crystal; symmetry; case; functional; remark; result
HgNaRbSnTe₄; I4̄; -; r2SCAN; -; "ρ_calc 5.00 g cm⁻³; energy relative to competing phases 23 meV atom⁻¹; atomisation energy per atom 2.44 eV/atom"
Hg₂SeTe; I4̄2m; -; r2SCAN; -; "ρ_calc 7.764 g cm⁻³; average nearest-neighbor distance 2.720 Å; a 6.397 Å; c 25.41 Å"
Na₂W₂O₇ (sodium ditungstate); P1̄; -; r2SCAN+rVV10; -; "ρ_calc 6.07 g cm⁻³; energy relative to competing phases 5 meV atom⁻¹; atomisation energy per atom 5.88 eV/atom"
Bi₂O₆Pt; Pca2₁; -; r2SCAN+rVV10; -; "ρ_calc 10.51 g cm⁻³; energy relative to competing phases 116 meV atom⁻¹; atomisation energy per atom 4.09 eV/atom; Fermi-level density of states 0.46 per eV per atom"
BaNiO₆Si₂; I4/mmm; -; PBEsol; -; "ρ_calc 4.30 g cm⁻³; energy relative to competing phases 39 meV atom⁻¹"
Ag2In2Ga; C2/m; -; r2SCAN; elastically unstable; ρ_calc 8.03 g cm⁻³
amorphous WO₃-doped HfO₂ (18 mol% WO₃); -; -; r2SCAN+rVV10; a learned potential made the glass; "volumetric mass density 8.343 g cm⁻³; elastic modulus 108.169 GPa; average coordination number of the cations 6.105; bond length (mean) 2.060 Å; energy of formation ΔEf -3.369 eV/atom"
Cr₂Te₄Zr; P31m; -; r2SCAN+rVV10; -; "ρ_calc 6.53 g cm⁻³; energy relative to competing phases 16 meV atom⁻¹; atomisation energy per atom 4.02 eV/atom; Fermi-level density of states 0.33 per eV per atom"
BNb₅Ru₄; I4/mmm; no spin; r2SCAN; -; "ρ_calc 9.54 g cm⁻³; atomisation energy per atom 6.67 eV/atom; Fermi-level density of states 0.655 per eV per atom"
Al₂GaInN₄; I4̄; -; r2SCAN; -; "ρ_calc 5.182 g cm⁻³; average nearest-neighbor distance 1.932 Å; a 4.569 Å; c 9.041 Å; mean separation ⟨d⟩ between indium and its 4 closest neighbors 2.137 Å; mean separation ⟨d⟩ between aluminum and its 4 closest neighbors 1.896 Å"
CdBe2Te3; Cmc21; -; r2SCAN; -; "ρ_calc 5.43 g cm⁻³; atomisation energy per atom 3.06 eV/atom"
IrO₇Ru₂; P2₁2₁2; -; r2SCAN+rVV10; -; "ρ_calc 8.06 g cm⁻³; energy relative to competing phases 1 meV atom⁻¹; atomisation energy per atom 5.15 eV/atom; Fermi-level density of states 0.36 per eV per atom"
BiPt₅Y₁₀; I422; -; r2SCAN; -; "ρ_calc 8.49 g cm⁻³; energy relative to competing phases 12 meV atom⁻¹; atomisation energy per atom 5.54 eV/atom; Fermi-level density of states 0.76 per eV per atom"
Cu9Mg2GaSn4Te16; P-4; -; r2SCAN+rVV10; -; "ρ_calc 5.79 g cm⁻³; atomisation energy per atom 3.32 eV/atom"
a-Si₀.₅₆Al₀.₂₆Zr₀.₁₈O₀.₇₈N₀.₇₂; -; -; r2SCAN+rVV10; a learned potential made the glass; "volumetric mass density 3.435 g cm⁻³; elastic modulus 160.765 GPa; average coordination number of the cations 4.458; bond length (mean) 1.854 Å; energy of formation ΔEf -2.161 eV/atom"
MgZnS2; Pm; -; HSE06; -; "ρ_calc 3.003 g cm⁻³; average nearest-neighbor distance 2.382 Å"